Compound; Space group; Functional; Result
Ta2NiRuSn2; I-42d; r2SCAN + SOC; "magnitude of the valence-band spin splitting 0.00 meV; conduction-band spin splitting 0.00 meV"
Rb2CsGeF7; P4/mbm, no. 127; r2SCAN + SOC; "magnitude of the valence-band spin splitting 0.00 meV; VB spin-splitting coefficient α 0.00 eV Å; conduction-band spin splitting 0.00 meV; conduction-band spin-splitting coefficient α 0.00 eV Å"
PbBi2F8; C2/m; r2SCAN + SOC; "magnitude of the valence-band spin splitting 0.00 meV; VB spin-splitting coefficient α 0.00 eV Å; conduction-band spin splitting 0.00 meV; conduction-band spin-splitting coefficient α 0.00 eV Å"
C18H18N2S2; Cc, no. 9; r2SCAN + SOC; "magnitude of the valence-band spin splitting 0.00 meV; conduction-band spin splitting 0.00 meV"
ZrMgS3; P21/m, no. 11; r2SCAN + SOC; "magnitude of the valence-band spin splitting 0.00 meV; VB spin-splitting coefficient α 0.00 eV Å; conduction-band spin splitting 0.00 meV; conduction-band spin-splitting coefficient α 0.00 eV Å"
Rb3Ca2HgF9; P-3m1; r2SCAN + SOC; "magnitude of the valence-band spin splitting 0.00 meV; VB spin-splitting coefficient α 0.00 eV Å; conduction-band spin splitting 0.00 meV; conduction-band spin-splitting coefficient α 0.00 eV Å"
Cd2KRb2Cl7; I4/mmm, no. 139; r2SCAN + SOC; "magnitude of the valence-band spin splitting 0.00 meV; VB spin-splitting coefficient α 0.00 eV Å; conduction-band spin splitting 0.00 meV; conduction-band spin-splitting coefficient α 0.00 eV Å"
SiP; R3m, no. 160; r2SCAN + SOC; "magnitude of the valence-band spin splitting 0.00 meV; conduction-band spin splitting 0.00 meV"
PdMgAg2F6; C2/m, no. 12; r2SCAN + SOC; "magnitude of the valence-band spin splitting 0.00 meV; VB spin-splitting coefficient α 0.00 eV Å; conduction-band spin splitting 0.00 meV; conduction-band spin-splitting coefficient α 0.00 eV Å"
SrK4Br6; R-3c, no. 167; r2SCAN + SOC; "magnitude of the valence-band spin splitting 0.00 meV; VB spin-splitting coefficient α 0.00 eV Å; conduction-band spin splitting 0.00 meV; conduction-band spin-splitting coefficient α 0.00 eV Å"
PaPdTlS3; Cmcm, no. 63; r2SCAN + SOC; "magnitude of the valence-band spin splitting 0.00 meV; VB spin-splitting coefficient α 0.00 eV Å; conduction-band spin splitting 0.00 meV; conduction-band spin-splitting coefficient α 0.00 eV Å"
C9H14AgN5S3; P63/m, no. 176; r2SCAN + SOC; "magnitude of the valence-band spin splitting 0.00 meV; VB spin-splitting coefficient α 0.00 eV Å; conduction-band spin splitting 0.00 meV; conduction-band spin-splitting coefficient α 0.00 eV Å"
TlLiNa2F6; P21/c, no. 14; r2SCAN + SOC; "magnitude of the valence-band spin splitting 0.00 meV; VB spin-splitting coefficient α 0.00 eV Å; conduction-band spin splitting 0.00 meV; conduction-band spin-splitting coefficient α 0.00 eV Å"
Rb2PbMgF6; Fm-3m; r2SCAN + SOC; "magnitude of the valence-band spin splitting 0.00 meV; VB spin-splitting coefficient α 0.00 eV Å; conduction-band spin splitting 0.00 meV; conduction-band spin-splitting coefficient α 0.00 eV Å"
CoGeTe; Pbca; r2SCAN + SOC; "magnitude of the valence-band spin splitting 0.00 meV; VB spin-splitting coefficient α 0.00 eV Å; conduction-band spin splitting 0.00 meV; conduction-band spin-splitting coefficient α 0.00 eV Å"
AlCs3As2; P21/c, no. 14; r2SCAN + SOC; "magnitude of the valence-band spin splitting 0.00 meV; VB spin-splitting coefficient α 0.00 eV Å; conduction-band spin splitting 0.00 meV; conduction-band spin-splitting coefficient α 0.00 eV Å"
MgNbIrZn; F-43m; r2SCAN + SOC; "magnitude of the valence-band spin splitting 11 meV; VB spin-splitting coefficient α 0.24 eV Å; conduction-band spin splitting 0.00 meV; conduction-band spin-splitting coefficient α 0.06 eV Å"
C11H13N5NiOS4; P21; r2SCAN + SOC; "magnitude of the valence-band spin splitting 10 meV; VB spin-splitting coefficient α 0.09 eV Å; conduction-band spin splitting 0.00 meV"
C18H16N4Pt; C2/c, no. 15; r2SCAN + SOC; "magnitude of the valence-band spin splitting 0.00 meV; VB spin-splitting coefficient α 0.00 eV Å; conduction-band spin splitting 0.00 meV; conduction-band spin-splitting coefficient α 0.00 eV Å"
Rb2SiS3; C2/m; r2SCAN + SOC; "magnitude of the valence-band spin splitting 0.00 meV; VB spin-splitting coefficient α 0.00 eV Å; conduction-band spin splitting 0.00 meV; conduction-band spin-splitting coefficient α 0.00 eV Å"
Sr3Pa2MgP6; C2/m; r2SCAN + SOC; "magnitude of the valence-band spin splitting 0.00 meV; VB spin-splitting coefficient α 0.00 eV Å; conduction-band spin splitting 0.00 meV; conduction-band spin-splitting coefficient α 0.00 eV Å"
Ba3SrBi2S; Immm; r2SCAN + SOC; "magnitude of the valence-band spin splitting 0.00 meV; VB spin-splitting coefficient α 0.00 eV Å; conduction-band spin splitting 0.00 meV; conduction-band spin-splitting coefficient α 0.00 eV Å"
AgPO3; P21/c; r2SCAN + SOC; "magnitude of the valence-band spin splitting 0.00 meV; VB spin-splitting coefficient α 0.00 eV Å; conduction-band spin splitting 0.00 meV; conduction-band spin-splitting coefficient α 0.00 eV Å"
HfIn2MgO6; R3, no. 146; r2SCAN + SOC; "magnitude of the valence-band spin splitting 13 meV; conduction-band spin splitting 0.00 meV"
IrGaSe3; Pnma, no. 62; r2SCAN + SOC; "magnitude of the valence-band spin splitting 0.00 meV; VB spin-splitting coefficient α 0.00 eV Å; conduction-band spin splitting 0.00 meV; conduction-band spin-splitting coefficient α 0.00 eV Å"
Na2Pb2Ge2O7; P-3; r2SCAN + SOC; "magnitude of the valence-band spin splitting 0.00 meV; VB spin-splitting coefficient α 0.00 eV Å; conduction-band spin splitting 0.00 meV; conduction-band spin-splitting coefficient α 0.00 eV Å"
K2AgH3; Cmce; r2SCAN + SOC; "magnitude of the valence-band spin splitting 0.00 meV; VB spin-splitting coefficient α 0.00 eV Å; conduction-band spin splitting 0.00 meV; conduction-band spin-splitting coefficient α 0.00 eV Å"
Bi2S2BrCl; Pmm2; r2SCAN + SOC; "magnitude of the valence-band spin splitting 42 meV; conduction-band spin splitting 110 meV"
Be2NaK3F8; P-3m1, no. 164; r2SCAN + SOC; "magnitude of the valence-band spin splitting 0.00 meV; VB spin-splitting coefficient α 0.00 eV Å; conduction-band spin splitting 0.00 meV; conduction-band spin-splitting coefficient α 0.00 eV Å"
ScBi2O4I; P4/mmm, no. 123; r2SCAN + SOC; "magnitude of the valence-band spin splitting 0.00 meV; VB spin-splitting coefficient α 0.00 eV Å; conduction-band spin splitting 0.00 meV; conduction-band spin-splitting coefficient α 0.00 eV Å"
Sr4NF5; Immm, no. 71; r2SCAN + SOC; "magnitude of the valence-band spin splitting 0.00 meV; VB spin-splitting coefficient α 0.00 eV Å; conduction-band spin splitting 0.00 meV; conduction-band spin-splitting coefficient α 0.00 eV Å"
AgCoSe2O6; Pna21, no. 33; r2SCAN + SOC; "magnitude of the valence-band spin splitting 0.00 meV; conduction-band spin splitting 0.00 meV"